Calculated properties

crystal & space group & case & method & strain energy [meV/atom] & stress in shear [GPa] \\
\hline
Al$_2$BAs$_3$ & P3m1, No. 156 & +2.4% shear strain between [1-100] and [0001] & PBEsol+D3(BJ) & 1.325 & 0.907 \\